We ran HSEsol on triclinic (NH₄)₃LiSn₄F₁₂ [P1] and found that its magnetic moment is 0.00 μB/formula unit.
When trigonal TiTeSe [P3m1] is calculated with r2SCAN+D4, the magnetic moment is 0.00 μB/formula unit.
When monoclinic metaboric acid (HBO₂) [Cc] is calculated with r2SCAN+D4, the magnetic moment is 0.00 μB/formula unit.
We ran HSEsol on cubic lithium tetraselenophosphate (Li₃PSe₄) [P4̄3m] and found that its magnetic moment is 0.00 μB/formula unit.
We ran r2SCAN+rVV10 on orthorhombic GeB₂Se₅ [Cmcm] and found that its magnetic moment is 0.00 μB/formula unit.
When monoclinic AlInGa₂Cu₂O₈ [Pm] is calculated with r2SCAN (remark: another spin order may be lower), the magnetic moment is 2.00 μB/formula unit.
We ran r2SCAN+U on Na2V5O10 [P1] (remark: the magnetic order is undecided) and found that its magnetic moment is 7.00 μB/formula unit.
We ran r2SCAN+U on Ni34Mn3O40 [I4/mmm] and found that its magnetic moment is 3.00 μB/formula unit.
When rhombohedral K₂U₃SnS₈ [R3m] is calculated with r2SCAN+rVV10, the magnetic moment is 6.00 μB/formula unit.
We ran r2SCAN+U+rVV10 on Ge3VCl9 [Cc] and found that its magnetic moment is 2.00 μB/formula unit.
We ran r2SCAN on TaCuSi2 [P4/nmm] and found that its magnetic moment is 0.00 μB/formula unit.
We ran PBE on cubic PbMn₃V₄O₁₂ [Im3̄] (remark: another spin order may be lower) and found that its magnetic moment is 19.0 μB/formula unit.
We ran r2SCAN on tetragonal chromium niobate (CrNbO₄) [I4₁md] and found that its magnetic moment is 0.00 μB/formula unit.
When monoclinic La₂Ti₃O₉ [C2/m] is calculated with r2SCAN, the magnetic moment is 0.00 μB/formula unit.
When monoclinic BaMnBi₂O₈ [C2/m] is calculated with PBEsol (remark: another spin order may be lower), the magnetic moment is 2.94 μB/formula unit.
When monoclinic Si₄B₂O₁₁ [C2] is calculated with r2SCAN+rVV10, the magnetic moment is 0.00 μB/formula unit.